Calculated properties

At the r²SCAN+rVV10 level, C₁₇H₁₇N₃Zn (#15) shows an electron density-of-states effective mass of 7.3 m0, a Nc at 300 K of 5e+20 cm⁻³, a CB1–CB2 separation of 0.01 eV, a hole DOS effective mass of 18 m0, an effective density of states in the valence band at 300 K of 2e+21 cm⁻³ and an energy separation between the two highest valence bands of 0.00 eV.
According to r²SCAN+rVV10, ZnCaBr₄ (#63) has an electron density-of-states effective mass of 0.51 m0, a Nc at 300 K of 9.1e+18 cm⁻³, a CB1–CB2 separation of 0.64 eV, a hole effective mass of 1.5 m0, a hole DOS effective mass of 3.2 m0 and an effective density of states in the valence band at 300 K of 1.4e+20 cm⁻³.
At the r²SCAN+rVV10 level, UCe₃K₃S₈ (#166) shows an electron density-of-states effective mass of 7.7 m0, a Nc at 300 K of 5.4e+20 cm⁻³, a spacing of the two lowest conduction bands in the spin channel of the CBM of 0.12 eV, a ΔE from CBM to opposite-spin CBM of 0.77 eV, a hole DOS effective mass of 21 m0 and an effective density of states in the valence band at 300 K of 2.3e+21 cm⁻³.
According to r²SCAN, YF3 (P63/m) has an electron density-of-states effective mass of 2.0 m0, a Nc at 300 K of 7e+19 cm⁻³, a CB1–CB2 separation of 0.16 eV, a hole effective mass of 3.8 m0, a hole DOS effective mass of 7.1 m0 and an effective density of states in the valence band at 300 K of 4.8e+20 cm⁻³.